First-principles data

Task: estimate the HSE result for the Au-Ga compound AuGa [Pnma] (remark: doubtful: it includes the strain energy of another functional's geometry).
Answer: formation energy -0.23 eV/atom

Q: What does r²SCAN give for the Mg-Rh-Ag compound Mg3Rh2Ag [Cmmm]?
A: The formation energy is -0.44 eV/atom.

Task: estimate the HSE result for lead cadmium tin sulfide (Pb2CdSn3S6) [C2/m] (remark: doubtful: it includes the strain energy of another functional's geometry).
Answer: formation energy -0.44 eV/atom

Q: What does vdW-DF2 give for molybdenum tungsten nickel silicide (MoW3NiSi7) [Pmm2] (remark: doubtful: it includes the strain energy of another functional's geometry)?
A: The formation energy is 0.41 eV/atom.

Q: What does r²SCAN give for CaBiO(CO3)F [Pcca]?
A: The formation energy is -2.29 eV/atom.

Task: estimate the PET-OMAD-S (machine-learned potential) result for BAl6P6As [R3m].
Answer: formation energy -0.40 eV/atom

Q: What does r²SCAN give for the Ca-Ag-Ga compound CaAgGa2 [Pnma]?
A: The formation energy is -0.45 eV/atom.

Q: What does r2SCAN+rVV10 give for lead titanium tin oxide (PbTiSnO6) [P2_1/c]?
A: The formation energy is -2.10 eV/atom.

Q: What does GGA-PBEsol give for Ca4PS2Cl [I4/mmm]?
A: The formation energy is -1.95 eV/atom.

Task: estimate the AM05 result for Ba6STeSe4 [C2/m] (remark: doubtful: it includes the strain energy of another functional's geometry).
Answer: formation energy -1.99 eV/atom

Q: What does revTPSS give for Sc2GeTe [R3m]?
A: The formation energy is -1.04 eV/atom.

Q: What does r2SCAN+rVV10 give for C14H8Br2F2O2 [P21/c]?
A: The formation energy is -0.19 eV/atom.

Task: estimate the HSE result for palladium silicide (Pd4Si) [Cmmm].
Answer: formation energy -0.62 eV/atom

Q: What does r2SCAN+rVV10 give for indium aluminum antimonide (In2AlSb3) [I-4m2]?
A: The formation energy is -0.21 eV/atom.

Task: estimate the r²SCAN result for the Sr-Au-Al compound SrAuAl [P6_3/mmc].
Answer: formation energy -0.62 eV/atom

Q: What does HSE give for LiCa2Mn2P3 [Cmcm]?
A: The formation energy is -0.96 eV/atom.

Task: estimate the r²SCAN result for Ca2Ga(CN2)2N [Cmc2_1].
Answer: formation energy -0.89 eV/atom

Task: estimate the DFT-LDA result for zirconium tantalum telluride (Zr2TaTe6) [C2/m] (remark: doubtful: it includes the strain energy of another functional's geometry).
Answer: formation energy -0.67 eV/atom

Q: What does optPBE-vdW give for YLu3Sb2S2 [Cm] (remark: doubtful: it includes the strain energy of another functional's geometry)?
A: The formation energy is -1.49 eV/atom.

Task: estimate the GGA-PBEsol result for Mg2Hg4Se5S [P1].
Answer: formation energy -0.54 eV/atom

Q: What does r2SCAN+rVV10 give for rubidium bismuth selenide (RbBiSe2) [R-3m]?
A: The formation energy is -0.91 eV/atom.

Task: estimate the r²SCAN result for titanium tin oxide (Ti3SnO) [Cmcm].
Answer: formation energy -1.31 eV/atom

Q: What does r2SCAN0 give for lutetium cobalt carbide (LuCoC2) [Amm2]?
A: The formation energy is -0.23 eV/atom.

Task: estimate the rev-vdW-DF2 result for actinium iridium iodide (AcIrI) [R-3m].
Answer: formation energy -1.12 eV/atom